{"compound": "Cs4Hg3ZnIn2Al2Te12", "space_group": "C2/c", "method": "r2SCAN meta-GGA", "volume of the conventional unit cell [Å³]": 3792, "number of atoms in the cell": 96, "volume per atom [Å³]": 39.50}
{"compound": "Ag4Mn3PdO6", "space_group": "#12", "method": "r2SCAN meta-GGA", "volume of the conventional unit cell [Å³]": 355.3, "number of atoms in the cell": 28}
{"compound": "Al2BiPO8", "space_group": "#16", "method": "SevenNet-l3i5+D3(BJ) (machine-learned potential)", "volume of the conventional unit cell [Å³]": 181.3, "number of formula units Z": 1}
{"compound": "YBi2O4Cl", "space_group": "#123", "method": "r2SCAN meta-GGA", "volume of the conventional unit cell (8 atoms) [Å³]": 133.8}